Simulation summary

When conduction-band electrons in SnSO₄ (P-1, #2) is calculated with r2SCAN+SOC, the thermoelectric power (TEP) at 300 K with doping of 1e+18 per cubic centimetre is -521 μV/K, the thermoelectric power (TEP) at 300 K with doping of 1e+19 per cubic centimetre is -325 μV/K, the thermoelectric power (TEP) at 300 K with doping of 1e+20 per cubic centimetre is -148 μV/K and the thermoelectric power (TEP) at 300 K with doping of 1e+21 per cubic centimetre is -54 μV/K.
We ran DFT (r2SCAN) on La₃Ni₄Ga₄ (I-43m, #217) and found that its site-resolved magnetic moment (La) is 0.06 Bohr magnetons and its site-resolved magnetic moment (Ni) is 0.25 Bohr magnetons.